First-principles data

## LiAgSb (space group #216), (111) slab
r2SCAN results
γ_surf: 0.56 J m⁻²

## zircon ScVO4
PBEsol results
heat of formation: -2.97 eV atom⁻¹

## Y4Te3Se2S2 (space group #12)
r2SCAN+rVV10 results
conduction-band effective mass at 3° from [10−1]: 0.18 m_0
electron effective mass along the b axis: 1.9 m_0
conduction-band effective mass at 3° from [101]: 3.8 m_0

## Cs2KNb3O9 (space group P3m1)
LAK results
electron band mass: 1.66 m_0